DFT results

formula	space group	system	theory	remark	result	expt.
NaTi2(PO4)3	R-3c	electrons	HSE06 + spin-orbit coupling	The electrons are so heavy that they may hop rather than move in bands, which the calculation assumes	peak relaxation-time-normalized power factor at 300 K 4.2 ×10¹⁰ W/(m K² s); peak relaxation-time-normalized power factor at 600 K 6.2 ×10¹⁰ W/(m K² s); peak relaxation-time-normalized power factor at 900 K 7.0 ×10¹⁰ W/(m K² s)	-
Zn3Ni12Ti	P4/mmm, No. 123	-	r2SCAN + spin-orbit coupling	-	magnetic anisotropy constant K -0.079 MJ/m³; anisotropy energy E_ani -0.0079 meV per magnetic atom; spin contribution to the magnetization 0.29 T	-
BiCa4SbO	I4mm, No. 107	-	r2SCAN+rVV10	-	u_rms,∥c(O, 298 K) 0.169 Å; root-mean-square displacement of oxygen perpendicular to the c axis at 298 K 0.081 Å	-
CaHN	Pnma	-	DFT-PBEsol	-	cell volume per atom 11.0 Å³/atom	-
ZnCu3	Pmm2, No. 25	-	MS-PBEl	-	formation energy per atom -0.06 eV/atom	ZnCu3 (phase not stated): formation enthalpy -30.1 kJ/mol (298 K)
melt-quenched amorphous Si0.64Mg0.36O1.017N0.415	-	-	r2SCAN+rVV10	a learned potential made the glass; this method failed its lab check; its conductivities tend to be low	thermal conductivity at 300 K from Allen-Feldman theory 1.13 W/m·K; coefficient of thermal diffusivity at 300 K 0.521 mm²/s	-
CaGeB2O6	R-3, No. 148	-	DFT-HSE06	-	theoretical bandgap 6.73 eV	-
AlAuS2	R-3m, No. 166	-	r2SCAN+D3(BJ)	-	cell volume per atom 19.0 Å³/atom	-